[r2SCAN] CaCu5-type Cu5Y (#191), (20-21) face: E_vac − EF = 3.81 eV
[r2SCAN] UFe2Si2 (I4/mmm), (103) surface, ending in Fe over Si: E_vac − EF = 4.07 eV
[r²SCAN+rVV10] Rh, (331) face: E_vac − EF = 4.76 eV [experimental value: Rh (fcc, Fm-3m): work function = 4.75 eV (polycrystal)]
[r²SCAN+rVV10] TlSn2Sb (Pmmn), (001) surface: E_vac − EF = 4.17 eV
[r2SCAN] ZnNi2Sc2 (#127), (301) face, spin polarization neglected: E_vac − EF = 3.47 eV
[r2SCAN] IrErGe2 (#71), (001) face, top layer 2 Ge, then 2 Ir: E_vac − EF = 4.70 eV
[r2SCAN] Al3Mn (#139), (112) face, top layer Al3Mn, then Al3Mn: E_vac − EF = 4.25 eV
[r2SCAN] Pt3Sb (#139), (101) face, top layer Pt, then Sb: E_vac − EF = 4.75 eV
[r2SCAN] Ru3LaSi2 (#191), (11-21) face, top layer Ru, then LaRu2Si2: E_vac − EF = 4.44 eV
[r2SCAN] C15 Co2Lu, (331) face: E_vac − EF = 3.35 eV
[vdW-DF-cx] Cr2Sc2CSi2 (#12), (100) face, 4.2 Å thick: E_vac − EF = 3.46 eV
[r2SCAN] Sr3Zn2In4 (C2/m), (010) surface, ending in Sr3Zn2In4 over Sr3Zn2In4: E_vac − EF = 3.57 eV
[r2SCAN] Ir2Mo (#59), (031) face: E_vac − EF = 4.90 eV
[r2SCAN] Nb3VSe6 (P6322), (10-10) surface, ending in half a plane of Nb2Se4 over Nb2VSe4: E_vac − EF = 4.70 eV
[r2SCAN] Al5Ir2 (#194), (10-10) face, top layer Al, then 2 Ir: E_vac − EF = 4.33 eV
[r2SCAN] Co2Sc3Ge3 (#63), (001) face, top layer Sc, then Co: E_vac − EF = 3.28 eV
[r2SCAN] RuWP (#62), (210) face: E_vac − EF = 4.60 eV
[r2SCAN] AlLa3Ge (#69), (115) face: E_vac − EF = 3.09 eV
[r2SCAN] ordered Hf1.5Ti0.5N (#38), (011) face, top layer half a plane of N, then Hf, Hf, N and Ti: E_vac − EF = 4.50 eV
[HISS] Ca5Au4Ge (P4/mmm), (110) surface, 5.0 Å film (remark: doubtful): E_vac − EF = 2.68 eV
[r2SCAN] Pd3B (Pnma), (001) surface: E_vac − EF = 4.89 eV
[r2SCAN] Pd2CaGe2 (#139), (001) face, top layer half a plane of Ca, then Ge: E_vac − EF = 2.30 eV
[r2SCAN] Pd4LaSb (#65), (110) face, top layer half a plane of Pd, then PdSb: E_vac − EF = 4.69 eV
[r2SCAN] Sc3Ni4Si4 (Immm), (121) surface, ending in Ni over Si: E_vac − EF = 4.20 eV
[r2SCAN] IrV2C (#194), (11-20) face, 4.2 Å thick: E_vac − EF = 4.30 eV
[HSE06] MgPdAu6 (I4/mmm), (100) surface, 10.0 Å film: E_vac − EF = 4.70 eV
[r2SCAN] Au2PtBa8 (#12), (221) face, top layer Au, then Ba: E_vac − EF = 2.34 eV
[HSEsol] Zn2ZrMg (#225), (110) face, 11.5 Å thick: E_vac − EF = 4.40 eV
[r2SCAN] GaY3N (#221), (210) face: E_vac − EF = 3.23 eV
[r2SCAN] AlAg2Ti2 (#139), (001) face: E_vac − EF = 3.59 eV
[r2SCAN] ordered TiGe0.25Si0.75 (#11), (001) face, top layer half a plane of Ge, then Ti: E_vac − EF = 4.38 eV
[PBEsol] In5NiPd6 (#71), (001) face, 12.9 Å thick: E_vac − EF = 4.47 eV